compound	symmetry	functional	local magnetic moment on Eu [μ_B]	local magnetic moment on Cu [μ_B]
CaEu2Cu2O6	C2/c	r²SCAN+U	6.02	0.61